Calculated properties

When CaTi4S8 in #166 is calculated with DFT-r2SCAN, the resistivity–mean free path product along the worst axis is 51.7 ×10⁻¹⁶ Ω m² and the current spin polarization is 16 %.
When Cs2La2TeSe3 in #156 (+2% biaxial strain in the (11-20) plane) is calculated with PBE0, the calculated band gap Eg is 3.0 eV.
When ordered Mg0.75Zn0.25Se in #38 (+1% biaxial strain in the (010) plane) is calculated with optPBE-vdW, the calculated smallest valence-to-conduction band gap at the same k-point is 1.913 eV.
When Zr2FeSi2 in #12 (-1% uniaxial strain along [001]) is calculated with DFT-r2SCAN, the lattice constant a is 9.851 Å, the unit-cell edge length b is 3.915 Å, the c-axis lattice parameter is 9.370 Å, the density ρ is 6.146 g/cm³, the average nearest-neighbor distance ⟨dNN⟩ is 2.456 Å and the shortest Si–neighbor distance in the first coordination shell is 2.245 Å.
When Cr3B7O13Cl in #219 is calculated with r2SCAN+U and HSE06, the second-order elastic constant C11 is 348 GPa, the second-order elastic constant C12 is 83.2 GPa and the second-order elastic constant C44 is 86.1 GPa.
When NaLi3FeH6 in R-3m is calculated with r2SCAN shifted to the HSE06 gap, the n∞ is 1.77, the high-frequency dielectric constant ε∞ is 3.14, the refractive index at a wavelength of 589 nm is 1.81, the long-wavelength birefringence is 0.006, the optical birefringence at 589 nm is 0.007 and the Abbe number is 26.
We ran DFT-r2SCAN on Li2CrO4 in #148 and found that its electron effective mass m* is 30.00 m_0.
When ordered Cs0.25Rb0.75I2 in #8 is calculated with DFT-PBEsol (remark: doubtful), the relative permittivity εr (electronic contribution, averaged over directions) is 6.588 and the zero-frequency electronic refractive index (directional average) is 2.567.